Within HSE06 + SOC, the junction between Cd0.8125Mg0.1875S0.8125Se0.1875 and In0.25Al0.625Ga0.125As0.8125Sb0.1875 (substrate: InP(110)) is found to have a valence-band offset (first layer minus the second layer) of -1.522 eV, a calculated bandgap of the first layer of 2.265 eV and a calculated bandgap of the second layer of 1.455 eV.

Within r²SCAN+rVV10 with HSE06 band edges, ML GeS/IrTe2 (remark: this method failed a lab check: a barrier's change between two contacts, against spectra) is found to have an n-type SBH of 1.671 eV and a p-type SBH of 0.728 eV.

MnSb4Se7 (C2/m) was studied in PBEsol+DMFT (remark: not the ground state), where its maximum dynamically screened moment of a d shell in the paramagnetic state equals 4.761 μ_B and its largest instantaneous d-shell magnetic moment equals 4.788 μ_B.

The (11-20) facet of KAsF6 (R-3m) (top layer 2 F, then KAsF2, from the bulk band edges) was studied in r²SCAN, where its surface electron affinity χ equals 3.66 eV.

Within HSE06 + SOC, ordered GeTe0.75Se0.25 (R3m) is found to have a ratio of a-axis electrical conductivity to relaxation time at 300 K without doping of 0.0010 ×10¹⁸ per Ω m s, a ratio of a-axis electrical conductivity to relaxation time at 600 K without doping of 0.16 ×10¹⁸ per Ω m s, a ratio of a-axis electrical conductivity to relaxation time at 900 K without doping of 1.1 ×10¹⁸ per Ω m s, an intrinsic c-axis conductivity per unit relaxation time (σc/τ) at T = 300 K of 0.0014 ×10¹⁸ per Ω m s, an intrinsic c-axis conductivity per unit relaxation time (σc/τ) at T = 600 K of 0.17 ×10¹⁸ per Ω m s and an intrinsic c-axis conductivity per unit relaxation time (σc/τ) at T = 900 K of 1.0 ×10¹⁸ per Ω m s.

Cs2CaICl3 (Immm) was studied in r²SCAN+D3(BJ), where its hole eff. mass (directional harmonic avg.) equals 1.736 m_0 and its highest Γ-point phonon frequency of the simulation cell equals 271.7 cm-1.

CsNa4Ag3F12 (Im-3) was studied in r²SCAN, where its number of electrons in occupied 5p states per Cs atom equals 5.9, its cesium 5p band centre (filled states only, Fermi level at zero) equals -6.02 eV, its number of electrons in occupied 4d states per Ag atom equals 9.0, its silver 4d band centre (filled states only, Fermi level at zero) equals -3.35 eV, its number of electrons in occupied 2p states per F atom equals 5.6 and its fluorine 2p band centre (filled states only, Fermi level at zero) equals -3.20 eV.

Within r²SCAN+rVV10, PuBr2Cl5 (C2/m) is found to have a hole effective mass along the c axis of 1.3 m_0.

Ba3Zn10In (Immm) was studied in r²SCAN, where its Re(ε) at 633 nm equals -12 and its Im(ε) at 633 nm equals 22.

the junction between AlAs0.4375P0.5625 and Al0.9375Ga0.0625As (substrate: GaAs(110)) was studied in HSE06 + SOC, where its conduction-band offset (second layer minus the first layer) equals 0.209 eV, its valence-band offset (first layer minus the second layer) equals -0.234 eV, its calculated bandgap of the first layer equals 1.989 eV and its calculated bandgap of the second layer equals 1.964 eV.

Within r²SCAN+rVV10, C8H4KNO2 (P21/c) is found to have a distance to the convex hull of 187 meV atom⁻¹, a cohesive energy of 5.53 eV atom⁻¹ and a crystal density of 1.72 g/cm3.

Within r²SCAN+rVV10, ordered AgAlTe0.5Se1.5 (C2) is found to have a calculated Eg of 1.68 eV.